1. beta-NaFeO2-type lithium thioindate (LiInS2): r2SCAN entropy of lattice vibrations at 50 K 13.6 J/(mol K), entropy of lattice vibrations at 100 K 37.2 J/(mol K), entropy of lattice vibrations at 200 K 80.8 J/(mol K), entropy of lattice vibrations at 298 K 114.0 J/(mol K), entropy of lattice vibrations at 600 K 179.2 J/(mol K), entropy of lattice vibrations at 1000 K 229.2 J/(mol K)